DFT results

crystal  symmetry  system  functional  DOS within ~0.2 eV of EF [states/eV per atom]  E_strain [meV per atom]  τ_shear [GPa]
CdSn₂As₂  R3̄m, no. 166  +1.5% shear deformation between [112̄0] and [11̄00]  GGA-PBEsol  0.283  0.490  0.441